Compound  Symmetry  Theory  Energy of mixing from V6GeSi and V6SnSi in the Pm-3 structure [meV/atom]
cubic V12SnGeSi2  Fm-3, #202  GGA-PBEsol  -4.533